[PET-OMAD-S (machine-learned potential)] ordered Ba0.5Sr0.5 in P4/mmm, no. 123: alloy formation energy referenced to the Fm-3m phases of strontium and barium = 5.853 meV atom⁻¹